Calculated properties

Crystal & Space group & Functional & Result \\
\hline
Sr2ZrSnO6 & P4/mbm & DFT (PBE) & unit-cell volume (20 atoms) 278.8 Å³ \\
HfPdSe4 & P2/m & r2SCAN+rVV10 & unit cell volume 139.1 Å³; number of atoms in the cell 6 \\
BaSO3 & Pnma & DFT (PBEsol) & unit cell volume 322.3 Å³; number of atoms in the cell 20; volume per atom 16.11 Å³ \\
Y2RuNi3 & R-3m & rVV10 & volume of the unit cell (hexagonal axes, 18 atoms) 294.0 Å³ \\
PbHgZn2Te4 & P3m1 & DFT-LDA & volume of the unit cell (8 atoms) 255.9 Å³ \\
Ta2MoRu3Si3 & Amm2 & DFT (PBEsol) & unit cell volume (Z = 2) 256.0 Å³ \\
aluminum tantalate & I4_1md & r2SCAN meta-GGA & volume of the conventional unit cell 247.2 Å³; number of formula units Z 4 \\
ordered Hf0.5Ti0.5As0.5P0.5 & P-3m1 & r2SCAN meta-GGA & conventional cell volume 140.1 Å³; number of atoms in the cell 8; volume per atom 17.51 Å³ \\
Ca2Ir2GaAl & C2/c & MACE-MPA-0 (machine-learned potential) & unit cell volume 500.5 Å³; number of formula units Z 4 \\
FeNiB2 & Pmc2_1 & DFT (PBEsol) & cell volume (Z = 2) 61.41 Å³ \\
Mn6N & P-31m & r2SCAN meta-GGA & unit cell volume (7 atoms) 68.62 Å³; volume per atom 9.803 Å³ \\
La3Ir2Cu3 & Cmcm & r2SCAN meta-GGA & cell volume V 715.8 Å³; number of atoms in the cell 32 \\
Pb16PdZr3Ti12O48 & I4mm & r2SCANh & unit cell volume 2099 Å³; number of atoms in the cell 160; volume per atom 13.12 Å³ \\
Ga2TeSe & P3m1 & PET-OMAD-S+D3(BJ) (machine-learned potential) & volume of the unit cell 202.4 Å³; number of formula units Z 2; volume per atom 25.30 Å³ \\
Sc2TiRu3Si3 & Amm2 & LAK & volume of the unit cell 275.5 Å³; number of atoms in the cell 18; volume per atom 15.31 Å³ \\
CaLaPt8B2 & P6/mmm & r2SCAN meta-GGA & conventional cell volume 196.7 Å³; number of atoms in the cell 12; volume per atom 16.39 Å³ \\
TaMo6 & R-3m & r2SCAN+SOC & unit-cell volume (hexagonal axes, 21 atoms) 334.4 Å³ \\
ThTiO4 & I4_1/a & r2SCAN meta-GGA & unit cell volume (Z = 4) 314.4 Å³; volume per atom 13.10 Å³ \\
SrPdAs & P6_3/mmc & HSE06 hybrid DFT & cell volume V 142.4 Å³; number of atoms in the cell 6; volume per atom 23.74 Å³ \\
beta1-K2ThF6 & - & DFT-LDA & unit cell volume (Z = 1) 132.5 Å³; volume per atom 14.72 Å³ \\
InGa5N6 & R3 & PET-MAD-S 1.6+D3(BJ) (machine-learned potential) & volume of the unit cell (hexagonal axes) 428.3 Å³; number of atoms in the cell 36 \\
YPtSn & F-43m & MACE-MPA-0 (machine-learned potential) & unit cell volume 301.5 Å³; number of formula units Z 4; volume per atom 25.12 Å³ \\
tin dioxide & Fddd & DFT (PBE) & volume of the unit cell (48 atoms) 1133 Å³ \\
rock-salt thallium bromide & - & PET-MAD-S 1.6 (machine-learned potential) & unit-cell volume (8 atoms) 297.6 Å³; volume per atom 37.21 Å³ \\
Cu2CdO4 & I4_1/a & r2SCAN meta-GGA & cell volume (Z = 4) 300.9 Å³; volume per atom 10.75 Å³ \\
Ba2Au2Zn & Immm & r2SCAN+D3(BJ)-ATM & unit cell volume (10 atoms) 292.7 Å³ \\
GdScIr4 & F-43m & r2SCAN meta-GGA & unit-cell volume 416.4 Å³; number of formula units Z 4; volume per atom 17.35 Å³ \\
HfZr2SnSe8 & I-4 & MACE-MPA-0 (machine-learned potential) & cell volume 589.7 Å³; number of atoms in the cell 24 \\
Fe2CoNi2 & I4mm & MEAM (force field) & unit cell volume 113.4 Å³; number of atoms in the cell 10; volume per atom 11.34 Å³ \\
Al5GaPN5 & Cm & SevenNet-l3i5 (machine-learned potential) & unit cell volume (24 atoms) 288.8 Å³ \\
HgMnS2 & R3m & r2SCAN meta-GGA & volume of the unit cell (hexagonal axes, Z = 3) 284.0 Å³ \\
magnesium hexafluoroantimonate & P-1 & HSE06+D3(BJ) & volume of the conventional unit cell 201.6 Å³; number of formula units Z 1; volume per atom 13.44 Å³ \\